{"formula": "LiCuVF₇", "sg": "P-1", "xc": "r2SCAN+U", "magnetic moment per atom [Bohr magnetons per atom]": 0.00}
{"formula": "Fe₂Os", "sg": "P-3m1", "xc": "r2SCAN", "magnetic moment per atom [Bohr magnetons per atom]": 0.00}
{"formula": "W₃B₈", "sg": "Fmmm", "xc": "r2SCAN", "magnetic moment per atom [Bohr magnetons per atom]": 0.00}
{"formula": "Rh₇Ga₈", "sg": "I4/mmm", "xc": "r2SCAN", "magnetic moment per atom [Bohr magnetons per atom]": 0.00}
{"formula": "La₆OsCd₂", "sg": "Immm", "xc": "r2SCAN", "magnetic moment per atom [Bohr magnetons per atom]": 0.00}
{"formula": "PrMgCu₂", "sg": "R-3m", "xc": "r2SCAN", "remark": "4f moments left out", "magnetic moment per atom [Bohr magnetons per atom]": 0.00}
{"formula": "AlTcI₃Cl₄", "sg": "P6₃mc", "xc": "r2SCAN+rVV10", "magnetic moment per atom [Bohr magnetons per atom]": 0.00}
{"formula": "NaLiF2", "sg": "P-3m1", "xc": "r2SCAN", "magnetic moment per atom [Bohr magnetons per atom]": 0.00}
{"formula": "β-PbO", "xc": "r2SCAN", "magnetic moment per atom [Bohr magnetons per atom]": 0.00}
{"formula": "KScW2O8", "sg": "P-3m1", "xc": "HSE06", "magnetic moment per atom [Bohr magnetons per atom]": 0.00}
{"formula": "Sc₂PtAl₃", "sg": "R-3m", "xc": "r2SCAN", "magnetic moment per atom [Bohr magnetons per atom]": 0.00}
{"formula": "PbBi₂O₄", "sg": "Cmc2₁", "xc": "r2SCAN+rVV10", "magnetic moment per atom [Bohr magnetons per atom]": 0.00}
{"formula": "Heusler YbAu₂In", "xc": "PBE", "magnetic moment per atom [Bohr magnetons per atom]": 0.00}
{"formula": "CaBeB", "sg": "P-6m2", "xc": "r2SCAN+rVV10", "magnetic moment per atom [Bohr magnetons per atom]": 0.00}
{"formula": "RbBiF₆", "sg": "R-3", "xc": "r2SCAN", "magnetic moment per atom [Bohr magnetons per atom]": 0.00}
{"formula": "YHO", "sg": "P-43m", "xc": "r2SCAN", "magnetic moment per atom [Bohr magnetons per atom]": 0.00}